## ScAlGe in #63, (1 0 0) face, d_slab = 5.9 Å
r²SCAN results
⟨d_NN⟩: 2.708 Å
film thickness (nucleus to nucleus): 4.016 Å
shortest interatomic distance: 2.658 Å

## MgHfAs2 in #166, (11-20) face, d_slab = 7.6 Å
r²SCAN results
⟨d_NN⟩: 2.615 Å
film thickness (nucleus to nucleus): 6.236 Å
shortest interatomic distance: 2.558 Å

## HfO2 in #137, shear strain of +3.6% between the [001] and [110] directions
HSE06 results
⟨d_NN⟩: 2.058 Å
shortest center-to-vertex distance in the O coordination polyhedron: 2.058 Å
maximum distance from O to its first-shell neighbors: 2.067 Å

## Y2Pt2In3 in #12, (1 0 0) face, d_slab = 9.5 Å
r²SCAN results
⟨d_NN⟩: 2.757 Å
film thickness (nucleus to nucleus): 7.989 Å
shortest interatomic distance: 2.724 Å

## NaLiTe in #62, (0 1 0) face, d_slab = 6.8 Å
HSE06 results
⟨d_NN⟩: 2.831 Å
film thickness (nucleus to nucleus): 4.756 Å
shortest interatomic distance: 2.694 Å

## Zr4TiN5 in #87, (1 1 0) face, d_slab = 15.1 Å
r²SCAN results
⟨d_NN⟩: 2.178 Å
film thickness (nucleus to nucleus): 14.01 Å
shortest interatomic distance: 2.085 Å

## PbTiS2Se2 in #156, using the SnTiS2Se2 cell parameters
r²SCAN+rVV10 results
⟨d_NN⟩: 2.585 Å
average distance from the Pb site to its 6 nearest neighbors: 2.695 Å

## SrCuSeF in #129, +2% strain along [110], no Poisson relaxation
HSE06 results
⟨d_NN⟩: 2.518 Å
shortest center-to-vertex distance in the F coordination polyhedron: 2.494 Å
maximum distance from F to its first-shell neighbors: 2.494 Å

## BaBiCuSe3 in Cmcm, on the lattice of BaBiCuTe3
r²SCAN results
⟨d_NN⟩: 2.775 Å
d_avg (Se site to first-shell neighbours): 2.769 Å

## Nb2ZrTiN4 in #156, using the Hf2ZrTiN4 cell parameters
r²SCAN results
⟨d_NN⟩: 2.215 Å
average distance from the Nb site to its 6 nearest neighbors: 2.242 Å

## rock-salt ZnO in Fm-3m, +1.5% biaxial strain in the (110) plane, other dimensions held
r²SCAN results
⟨d_NN⟩: 2.155 Å
shortest center-to-vertex distance in the O coordination polyhedron: 2.155 Å
maximum distance from O to its first-shell neighbors: 2.171 Å

## GaAlInB2N5 in #8, -2.4% equibiaxial strain in (001), other strain components zero
r²SCAN results
⟨d_NN⟩: 1.686 Å
shortest center-to-vertex distance in the Al coordination polyhedron: 1.845 Å
maximum distance from Al to its first-shell neighbors: 1.879 Å